Formula, Space group, Case, Method, Result
BaPdS2, Cmcm, "(010) surface, ending in Ba over 2 S", r2SCAN+rVV10, "surface relaxation Δz of the outer Ba atoms (relative to the slab center, outward positive) -0.18 Å"
Zr3WN6, Cmc21, "(010) surface, ending in 2 N over N", r2SCAN, "surface relaxation Δz of the outer N atoms (relative to the slab center, outward positive) -0.29 Å"
Ti2Rh(110) slab, I4/mmm, "outermost layer Ti2Rh, subsurface Ti2Rh", r2SCAN, "surface relaxation Δz of the outer Ti atoms (relative to the slab center, outward positive) -0.03 Å; surface relaxation Δz of the outer Rh atoms (relative to the slab center, outward positive) -0.11 Å"
ZrCuSi2, P4/nmm, "(102) surface, ending in CuSi over Zr", r2SCAN, "surface relaxation Δz of the outer Cu atoms (relative to the slab center, outward positive) -0.06 Å; surface relaxation Δz of the outer Si atoms (relative to the slab center, outward positive) -0.21 Å"
brownmillerite Sr2Fe2O5(110) slab, Ima2, "outermost layer a half layer of Fe, subsurface SrO", r2SCAN+U, "surface relaxation Δz of the outer Fe atoms (relative to the slab center, outward positive) -0.51 Å"
Sc2S3 (scandium sesquisulfide), C2/m, "(10-1) surface plane, outermost layer Sc2S3, subsurface Sc2S3", r2SCAN, "surface relaxation Δz of the outer Sc atoms (relative to the slab center, outward positive) -0.14 Å"